According to HSE, C₁₆H₁₂O₂ (space group #4) has a calculated direct gap Eg^dir of 3.40 eV and a calculated band-gap energy (incl. SOC) of 3.36 eV.